Computed values

Within r2SCAN, V4GaSn (P4/mmm) is found to have a Bader volume averaged over V sites of 13.1 Å³, a Bader volume averaged over Ga sites of 17.4 Å³ and a Bader volume averaged over Sn sites of 21.7 Å³. Within r2SCAN, Zr4NiRu3 (Pmmm) is found to have a V/N of 17.1 Å³/atom. rhombohedral TaWS₄ (R3m, No. 160) (2:2 superlattice) was studied in HSE06+D3(BJ), where its V/N equals 17.3 Å³/atom. Within HSE06, rock-salt CrN (Fm-3m) (on the r2SCAN structure) is found to have a calculated smallest direct gap of 1.87 eV.